DFT results

According to r²SCAN, K5H4Cl [Immm] has a lowest Γ-point phonon frequency excluding acoustic modes (imaginary reported as negative) of 46.47 cm⁻¹, a mean electronic dielectric constant ε_∞ of 2.486 and a directionally averaged long-wavelength refractive index of 1.577.